First-principles data

Within r²SCAN, ZrSiS (zirconium silicon sulfide) (space group P4/nmm) is found to have a net magnetic moment of 0.00 μB per formula unit.

Within PBE+D3(BJ), WVS₂Se₂ (space group P3m1) (remark: another spin order may be lower) is found to have a magnetic moment of 0.80 μB per formula unit.

Within LDA, CdMnZnSe3 (space group Imm2) (remark: not the ground state) is found to have a total magnetic moment of 5.00 μB per formula unit.

Within GGA-PBE, Mn2Co3Ni3 (space group P4mm) (remark: doubtful; another spin order may be lower) is found to have a net moment of 10.42 μB/formula unit.

VWSe₄ (space group P6̄m2) was studied in r²SCAN, where its magnetic moment per formula unit equals 0.98 μB.

ScNi2B2 (space group I4/mmm) was studied in r²SCAN, where its net moment per formula unit equals 0.3 μB.

Within r²SCAN, Y4GaTe3 (space group P2/c) is found to have a total magnetic moment of 0.00 μB/formula unit.

Within vdW-DF3-opt2, AuAsS (space group P2₁/c) is found to have a net moment per formula unit of 0.00 μB.